{"compound": "V4O7", "space_group": "P-1", "method": "HSE06", "sizes of the largest moments within atomic spheres (V) [μB]": 1.46}
{"compound": "V₄C₃Si", "space_group": "P6₃/mmc", "method": "r²SCAN", "lattice constant a [Å]": 2.925, "lattice constant c [Å]": 21.76}
{"compound": "GaTiNi₂", "space_group": "P6₃/mmc", "method": "r²SCAN", "permittivity at 633 nm (ε1)": 3.9, "permittivity at 633 nm (ε2)": 21}
{"compound": "Mo5Cr", "space_group": "Cmmm", "method": "r²SCAN", "log moment slope with log volume": 8.57, "hydrostatic bulk modulus [GPa]": 243}